P63/mmc Zr(0001) on P42/mnm CoGa3(111); r2SCAN+rVV10; work of separation 3.34 J/m²; shortest distance across 2.76 Å; contact potential -0.11 eV
wurtzite GaN, Mn-Ga pair (Mn_{Ga}–Gaᵢ); hybrid DFT (HSE06) (remark: Mn_Ga–Ga_i(+1) has rearranged away from the named sites); binding energy (positive if they attract) (Mn_Ga(-1) + Ga_i(+2) → Mn_Ga–Ga_i(+1)) 2.99 eV
TiFe/4H-SiC(0001); r2SCAN with HSE06 band edges (remark: this method failed its lab check); electron barrier 0.85 eV; hole barrier 2.28 eV
LaRuF₇ (Cmmm, no. 65); r2SCAN+rVV10; density 4.38 g/cm³; energy above competing phases 141 meV/atom; cohesive energy 4.87 eV/atom; states at Fermi level 0.18 per eV per atom
Ag₃ZnGaAl (P2₁/m, no. 11); DFT (r2SCAN); elastic constant (C11) 129 GPa; elastic constant (C12) 78.1 GPa; elastic constant (C13) 83.7 GPa; elastic constant (C22) 121 GPa; elastic constant (C23) 67.5 GPa; elastic constant (C33) 162 GPa
ordered CdSnAs₀.₅P₁.₅ (C2, no. 5); r2SCAN+rVV10; isochoric specific heat at 298 K 0.291 J/(g K)
As2O5 (P212121), Mo on As's site, site 4a at 0.12 0.65 0.9; r2SCAN with HSE06 band edges; zero phonon line (hole capture at charge 0) 2.70 eV; relaxation energy (hole capture at charge 0) 0.91 eV; mean phonon energy (hole capture at charge 0) 91 meV; emission peak if radiative (hole capture at charge 0) 1.79 eV; emission width at 300 K (hole capture at charge 0) 0.70 eV
tetragonal Zr₃GeO₈(101) with an orthorhombic SrCaSi(101) overlayer; r2SCAN+rVV10 with HSE06 band edges; valence offset (film less substrate) 3.80 eV; conduction offset (film less substrate) -1.07 eV
orthorhombic PtSi(101)/rhombohedral Bi₂Se₃(0001) contact; r2SCAN+rVV10 with HSE06 band edges (remark: this method failed a lab check: a barrier's change between two metals on one substrate); hole barrier 1.00 eV
Rb₂CuMgF₆ (P4/mmm, no. 123); hybrid DFT (HSE06); sizes of the largest moments within atomic spheres (Cu) 0.86 μB
Y₃Sc₂Al₃O₁₂ (Ia3̄d, no. 230); HSE06+D3; calculated least direct gap 6.23 eV; vs measured: band gap 6.0 eV (garnet, 298 K)
MgSc₂S₃ (I4/mmm, no. 139); DFT (r2SCAN); shear modulus 63 GPa; Young's modulus 155 GPa
Ba₂Sr₂SbBr₅ (Immm, no. 71); DFT (PBEsol); mean electron mass 0.40 m_e
KTeF₅ (Pbcm, no. 57); r2SCAN with spin–orbit coupling; valence spin splitting 0.00 meV; valence spin splitting coefficient α 0.00 eV Å; conduction spin splitting 0.00 meV; conduction spin splitting coefficient α 0.00 eV Å
MnPtAu₂ (P4/mmm, no. 123); DFT (PBEsol) (remark: not the ground state; without LO-TO splitting); top optical phonon 191 cm-1
Au₅Ag (P6̄2m, no. 189), strained +1.5% in shear between [0001] and [112̄0]; EAM (force field); energy relative to the unstrained cell 0.278 meV/atom; shear stress 0.350 GPa
ordered Mg₀.₅Hg₀.₅SnAs₂ (I4̄, no. 82), vacant As site (VAs), under the most favorable growth conditions for the defect; r2SCAN+rVV10 with HSE06 band edges (remark: further charges may be stable); formation energy with Fermi level in mid gap 1.65 eV
AuAlTe (C2/m, no. 12); r2SCAN with spin–orbit coupling (remark: The undoped crystal's own electrons and holes change the coefficient by 10 μV/K or more up to 10²⁰ per cm³ at 300 K, up to 10²⁰ at 600 K and up to 10²⁰ at 900 K, and the second set's often at heavier doping and lower temperature too. Those values, of which some even have their sign reversed, hang on the overlap, and on giving electrons and holes the same relaxation time. r2SCAN can close a real gap. HSE06 gives these bands no gap); undoped Seebeck coefficient (third, 300 K) -46 μV/K; undoped Seebeck coefficient (third, 600 K) -87 μV/K; undoped Seebeck coefficient (third, 900 K) -121 μV/K
MgCo₄Ga₅ (P4/mmm, no. 123); DFT (r2SCAN); electrons per atom (filled shells, Co 3d) 8.0; band centre from the Fermi level (filled shells, Co 3d) -1.77 eV; electrons per atom (filled shells, Ga 4s) 1.1; band centre from the Fermi level (filled shells, Ga 4s) -7.39 eV; electrons per atom (filled shells, Ga 4p) 2.4; band centre from the Fermi level (filled shells, Ga 4p) -4.31 eV
Hg₁₁Cd₁₂FeO₂₄ (C2/m, no. 12); DFT (r2SCAN); volume 16 Å³/atom
Ga2BiP (I-42d); r2SCANh; calculated least direct gap 0.63 eV; density 6.28 g/cm³; energy above competing phases 61 meV/atom
Sc₄NiCu₂Ga (R3̄m, no. 166); hybrid DFT (HSE06); density of states within about 0.4 eV of the Fermi level 0.524 states/eV per atom
monolayer antimonene/Ti(112̄0) interface; r2SCAN+rVV10 (remark: the sheet didn't stay whole); unrelaxed work of separation 4.123 J/m²; spacing 1.461 Å; work function of the contact 3.297 eV; change of vacuum level on adding the sheet 1.020 eV
VCrO2 (R-3m); DFT (PBEsol) (remark: not the ground state); volume 10 Å³/atom